Tin on the aluminum site (Sn$_\text{Al}$) in amorphous O$_{63.64}$Zr$_{18.18}$Al$_{18.18}$ (mean across sites) was studied in HSE06 (remark: this method failed its lab check; a learned potential made the glass), where its (0/+1) CTL above the VBM equals 3.87 eV, its (0/+1) CTL below the CBM equals 1.41 eV, its (−1/0) CTL above the VBM equals 3.09 eV, its (−1/0) CTL below the CBM equals 2.18 eV, its (−1/+1) CTL above the VBM equals 3.48 eV and its (−1/+1) CTL below the CBM equals 1.79 eV.
Within HSE06, the germanium self-interstitial (Ge$_\text{i}$) in In$_{2}$GeSe in I$\bar{4}$2d (remark: further charges may be stable) is found to have a (+1/+2) CTL above the VBM of 0.48 eV, a (+1/+2) CTL below the CBM of 0.01 eV, a (0/+1) CTL above the VBM of 0.49 eV and a (0/+1) CTL below the CBM of 0.00 eV.